Computed values

r²SCAN predicts that tetragonal HPdSc [P4/mmm] has a unit cell volume (Z = 1) of 38.34 Å³ and a volume per atom of 12.78 Å³.

PET-OMat-S (machine-learned potential) gives tetragonal CuRh₂Zr [P4/mmm] a volume of the unit cell of 60.25 Å³ and a number of atoms in the cell of 4.

r²SCAN predicts that orthorhombic Al₂CuMo₃ [Amm2] (remark: doubtful: it relaxed to a cell whose proportions differ from the given one's by over 8%) has a cell volume of 175.8 Å³ and a number of atoms in the cell of 12.

r²SCAN predicts that Cs2Ce(PO4)2 [P-3m1] has a unit cell volume of 264.9 Å³ and a number of atoms in the cell of 13.

HSE gives hexagonal As₂I₁₂Mg₃ [P622] a conventional cell volume of 1183 Å³, a number of formula units Z of 1 and a volume per atom of 69.57 Å³.

GGA-PBEsol predicts that C15 MgZn₂ [Fd-3m] has a cell volume V of 382.2 Å³ and a number of formula units Z of 8.

HSE predicts that hexagonal CuNbPt [P-6m2] has a cell volume (Z = 1) of 44.42 Å³ and a volume per atom of 14.81 Å³.

vdW-DF-cx predicts that tetragonal Bi₂O₂Se [I4/mmm] has a volume of the conventional unit cell (Z = 2) of 183.7 Å³.

PBE+D3(BJ) predicts that monoclinic MoS₅SeW₂ [Cm] has a unit cell volume of 319.7 Å³ and a number of formula units Z of 2.

DFT-LDA predicts that rhombohedral AsSSbTe₂ [R3m] has a unit cell volume (hexagonal axes, 15 atoms) of 385.1 Å³.

DFT-LDA predicts that CdHg2S3 [P3m1] has a volume of the conventional unit cell (6 atoms) of 143.1 Å³ and a volume per atom of 23.84 Å³.

GGA-PBEsol predicts that cubic O₄Ti₂Zn [Fd-3m] has a conventional cell volume (Z = 8) of 596.9 Å³.

GGA-PBEsol predicts that MoPt2-type Pt₂W has a cell volume (Z = 2) of 89.82 Å³ and a volume per atom of 14.97 Å³.

GGA-PBE gives tetragonal ClMoNa₃O₄ [P4/nmm] a volume of the unit cell (18 atoms) of 311.2 Å³.

r²SCAN gives Sc2As [P4/nmm] a conventional cell volume of 118.8 Å³ and a number of formula units Z of 2.

r²SCAN gives orthorhombic Ag₂F₅H₂ [Immm] a cell volume (Z = 2) of 239.8 Å³.